crystal; space group; case; functional; phonon frequency at 50% of cumulative κ_lat (grain size 100 nm) [cm^-1]; phonon frequency at 90% of cumulative κ_lat (grain size 100 nm) [cm^-1]
hexagonal Cs3B6H12S4Br; P63mc; at 300 K; r2SCAN; 27; 65
rhombohedral InSnTe; R-3m; at 300 K; r²SCAN+rVV10; 38; 63
rhombohedral CdAlBiTe; R3m; at 300 K; r²SCAN+rVV10; 42; 90
tetragonal CoGaRhO4; P4122; at 600 K; r²SCAN+U; 86; 174
K2PtC2; P-3m1; at 600 K; r2SCAN; 68; 457
monoclinic Na3Mn2SbO6; C2/m; at 600 K; r²SCAN+U; 84; 234
rutile MnF2; -; at 300 K; r²SCAN+U; 96; 226
rhombohedral Sr2NF; R-3m; at 300 K; r2SCAN; 89; 329